First-principles data

[HSE06 hybrid DFT] Y3AmS6 in P2_1/m: computed electronic band gap = 1.23 eV
[DFT (PBEsol)] FeGa2Si in P6_3/mmc, -1.2% biaxial strain in the (0001) plane: computed electronic band gap = 0.00 eV
[HSE06 hybrid DFT] Rb2KCeBr6 in P2_1/c: computed electronic band gap = 4.85 eV
[HSE06 hybrid DFT] BaOs2O8 in C2/m: computed electronic band gap = 1.57 eV
[GW (G0W0 from r²SCAN)] Cr2Se2ClI in Pmm2, +2% biaxial strain in the (001) plane: computed electronic band gap = 1.46 eV
[HSE06 hybrid DFT] Bi0.125Nb1.875O5 in C2/c, disordered solid solution: computed electronic band gap = 3.29 eV
[DD-RSH-CAM with spin-orbit coupling] Ag2GeSeS2 in Cmc2_1: computed electronic band gap = 1.82 eV
[GW (G0W0 from r²SCAN)] InSiS3 in P-31m, start: r²SCAN: computed electronic band gap = 3.02 eV
[HSE06 hybrid DFT] PrGaO3 in Pnma (remark: 4f levels left out): computed electronic band gap = 5.60 eV
[evGW0] OsInGa in Fdd2: computed electronic band gap = 0.77 eV
[r2SCAN meta-GGA] Hf2N (dihafnium nitride) in P-3m1: computed electronic band gap = 0.00 eV
[HSE06 hybrid DFT] La2Ge2Se in R-3m: computed electronic band gap = 0.00 eV
[M06-SX] K4HClBr2 in P2/m, +2.25% biaxial strain in the (001) plane: computed electronic band gap = 4.91 eV
[DD-r²SCANH] Cs2KAt3 in P-3m1: computed electronic band gap = 5.41 eV
[PBEsol+D3(BJ)] Ga2Se3 (gallium(III) selenide) in C2/m, 2D slab, 1 layer: computed electronic band gap = 1.33 eV [lab value: bulk Ga2Se3 (phase not stated): band gap = 1.9 eV]
[r²SCANh] tetragonal BaTiO3 in P4mm: computed electronic band gap = 3.08 eV [lab value: band gap = 3.2 eV (tetragonal, approximate)]